With r²SCAN shifted to the HSE06 gap, we obtain for yttrium ruthenium hydride (YRuH5) (Immm) a calculated absorption edge offset above Eg of 1.30 eV, an optical absorption edge at 10 μm⁻¹ (direct transitions only) of 4.05 eV, a linear absorption coefficient (direct transitions, 589 nm) of 0.00 per μm and a maximum theoretical PV efficiency for a 0.5-micrometer-thick absorber (direct absorption only) of 4.8 %.
Calculations on Hg incorporated on the Na sublattice (Hg_{Na}) in sodium niobium oxide (NaNbO3) (R3c) (site fraction 1/8) with DFT (PBEsol) yield a ΔE_sub of 4.4 eV.
With r2SCAN meta-GGA, we obtain for AsIn3PSb (Pm) (under biaxial strain of +1% in the (001) plane) a longest As bond length in the first coordination shell of 2.708 Å and an out-of-plane strain ε⊥ for the (001) orientation of -0.570 %.
Calculations on Si incorporated on the B sublattice (Si_{B}) in B2BaO6Zr (R-3) (at the defect's most favorable μ limit) with r²SCAN with HSE06 band edges yield a formation energy (EF = Eg/2) of 1.47 eV.
With Boltzmann equation in r²SCAN, we obtain for zinc tantalum nitride (Zn2TaN3) (Cmc21) a r2SCAN BTE coherent share of κ_lat at 300 K of 0.81 %, an anisotropy factor κ_lat(max)/κ_lat(min) at T = 300 K from the BTE with the r2SCAN meta-GGA of 1.17, a lowest principal lattice thermal conductivity at 300 K from the phonon Boltzmann equation with r2SCAN force constants of 21.45 W/(m K), an average relative linewidth ⟨Γ/ω⟩ at 300 K from the r2SCAN phonon Boltzmann equation of 0.82 % and a r2SCAN BTE lattice thermal conductivity at 300 K, averaged over x, y and z of 22.82 W/(m K).
With r2SCAN meta-GGA, we obtain for H3NaO3Zn (P42bc) an O–H nearest-neighbor distance of 0.97 Å, a Zn–O nearest-neighbor distance of 1.94 Å and a Na–O nearest-neighbor distance of 2.34 Å.
With r2SCAN meta-GGA, we obtain for the Ti-Co compound Ti5Co (Cmcm) an intensity reflection coefficient at 450 nm of 55 %, an intensity reflection coefficient at 550 nm of 53 %, an intensity reflection coefficient at 633 nm of 58 % and an intensity reflection coefficient at 650 nm of 59 %.
Calculations on Ge on Mg's site in Cu2MgGeTe4 (I-42m) with r²SCAN+rVV10 with HSE06 band edges (remark: further charges may be stable) yield a no. of unpaired e⁻ (charge +2) of 0.00, a no. of unpaired e⁻ (charge +1) of 1 and a no. of unpaired e⁻ (charge 0) of 0.00.
Calculations on Pd5Pt4Ga4 (I4/m) with r2SCAN meta-GGA yield an average interband ε₂ between 800 and 2500 nm of 37.
With r2SCAN meta-GGA, we obtain for scandium hafnium gallium carbide (Sc2HfGaC) (P4/mmm) a mean atomic volume of 18 Å3/atom.
With SOGGA, we obtain for the (11-20) surface plane of Co-Ni-Cu compound CoNi4Cu3 (P3m1) (4.9 Å thick) a magnetization M of 0.5 μB/atom.
With r2SCAN meta-GGA, we obtain for Y2IrSi3 (P63/mmc) a plasma frequency of 2.67 eV, a r.m.s. Fermi speed of 4.70 ×10⁵ m/s, a resistivity–mean free path product (ρλ) of 35.3 ×10⁻¹⁶ Ω m², a lowest free-carrier plasma energy of 2.57 eV, a largest principal plasma frequency of 2.71 eV and a resistivity × MFP along the best axis of 33.7 ×10⁻¹⁶ Ω m².
Calculations on scandium platinum aluminum silicide (ScPtAlSi) (Cmc21) with r2SCAN meta-GGA yield an EFG tensor eigenvalue Vzz for Sc of -2.75 ×10²¹ V/m², an EFG asymmetry parameter η at the Sc site of 0.90, a Sc quadrupolar coupling constant CQ (absolute value) of 14.6 MHz, a highest nuclear quadrupole resonance frequency of scandium of 2.86 MHz, an EFG tensor eigenvalue Vzz for Al of 1.49 ×10²¹ V/m² and an EFG asymmetry parameter η at the Al site of 0.25.
With r2SCAN meta-GGA, we obtain for the Ba-Rh-Sn compound Ba4RhSn (C2/c) a Ba 5d partial density of states at the Fermi level per eV per Ba atom of 0.35, a Rh 4d partial density of states at the Fermi level per eV per Rh atom of 0.17, a Sn 5s partial density of states at the Fermi level per eV per Sn atom of 0.009 and a Sn 5p partial density of states at the Fermi level per eV per Sn atom of 0.22.
Calculations on GeMg4S6Sn (P-3m1) with HSE06+D3 yield a calculated smallest direct band-gap energy Eg,dir of 2.03 eV, a crystal density of 3.63 g cm⁻³ and an E_hull (compound itself excluded from the hull) of 94 meV/atom.
Calculations on the (10-11) surface plane of V-Ru compound V2Ru (P-3m1) (10.7 Å thick) with PET-OMat-S (machine-learned potential) yield a surface energy γ of 3.0 J m⁻².
With r2SCAN meta-GGA, we obtain for Ni9Sb2Si (P4/mmm) a magnetization M of 0.0 μB/atom.
Calculations on L12 In3Sc with r2SCAN meta-GGA yield a heat of formation of -0.4 eV per atom.
With r2SCAN meta-GGA, we obtain for YHfCu10 (Pmmm) a plasma frequency of 5.00 eV, a r.m.s. Fermi speed of 4.67 ×10⁵ m/s, a resistivity–mean free path product (ρλ) of 9.91 ×10⁻¹⁶ Ω m², a lowest free-carrier plasma energy of 4.23 eV, a largest principal plasma frequency of 6.24 eV and a resistivity × MFP along the best axis of 6.74 ×10⁻¹⁶ Ω m².
With HSE06 hybrid DFT, we obtain for the (411) surface of Sr2YCu2GaO7 (Ima2) (ending in O over O (out of Cu2O5) and Sr, from the bulk band edges) a conduction band minimum below the vacuum level of 2.4 eV.
Calculations on potassium calcium copper fluoride (KCaCuF6) (Imma) with r2SCAN meta-GGA yield a Cu–F nearest-neighbor distance of 1.87 Å, a Ca–F nearest-neighbor distance of 2.20 Å and a K–F nearest-neighbor distance of 2.78 Å.
Calculations on C10H10Cl2N2S2Zn (C2/c) with r²SCAN+rVV10 shifted to the HSE06 gap yield a refractive index n (λ → ∞) of 1.89, an electronic dielectric constant of 3.57, a refractive index at 589 nm of 1.97, a long-wavelength Δn of 0.418, a birefringence Δn at 589 nm of 0.516 and a constringence of 12.
With PET-OMAD-S (machine-learned potential), we obtain for ZrTaZn (Imma) a lowest q = 0 optical phonon frequency ν_opt (minus sign if imaginary) of 75.65 cm-1.
As measured, GaInO3 (C2/m) has a band gap of 3.3 eV (β-Ga2O3 type, approximate). With HSE06 hybrid DFT, we obtain for monoclinic GaInO3 a calculated band gap of 3.4 eV.